First-principles data

crystal; symmetry; functional; result
In2Al6As6BiSb; Cm; PET-MAD-S 1.6+D3(BJ) (machine-learned potential); unit cell volume (Z = 2) 825.1 Å³
AuAgIn3Sn; Pmm2; GAM; unit cell volume (6 atoms) 165.2 Å³
GeSn; Pmna; HISS; "unit cell volume 224.4 Å³; number of formula units Z 4; volume per atom 28.05 Å³"
BaLi2; P6/mmm; GGA-PBEsol; "unit cell volume 108.4 Å³; number of atoms in the cell 3; volume per atom 36.14 Å³"
PtC6N4H12Cl2; P-1; r2SCAN+rVV10; unit cell volume (Z = 1) 266.0 Å³
Na2Mn2Ga2O7; P-3m1; PBE+U; "unit cell volume 248.9 Å³; number of formula units Z 1; volume per atom 19.15 Å³"
Li2In2SiSe6; Cc; GGA-PBE; "unit cell volume 1167 Å³; number of formula units Z 4; volume per atom 26.53 Å³"
KGaGe; P63/mmc; r2SCAN+rVV10; unit cell volume (6 atoms) 164.2 Å³
CsHgAs3O6; R3; GGA-PBEsol; unit cell volume (hexagonal axes, 33 atoms) 658.7 Å³
VMoAs2; Pmc21; r²SCAN; unit cell volume (8 atoms) 127.8 Å³
hcp Fe; -; EAM (force field); "unit cell volume 24.66 Å³; number of atoms in the cell 2"
FeCo5Ga4; P4/mmm; PET-OMat-S (machine-learned potential); unit cell volume (Z = 1) 119.1 Å³
PbSnTe2; R-3m; PET-OMat-S (machine-learned potential); unit cell volume (hexagonal axes, 12 atoms) 410.7 Å³
RaSr2TeO6; R3; r²SCAN; unit cell volume (hexagonal axes, 30 atoms) 474.0 Å³
Ga4Bi3As; P-43m; r2SCAN+rVV10; "unit cell volume 232.5 Å³; number of formula units Z 1; volume per atom 29.06 Å³"
RbBaSb; P4/nmm; PET-OMat-S+D3(BJ) (machine-learned potential); "unit cell volume 299.2 Å³; number of atoms in the cell 6; volume per atom 49.87 Å³"